First-principles data

r2SCAN meta-GGA gives Ba$_2$Sb$_2$O$_5$ [Pnma] a total spin moment of 0.00 μB per formula unit.

r2SCAN+U gives K2NaMoO5 [Pbcm] a total spin moment of 0.00 μB per formula unit.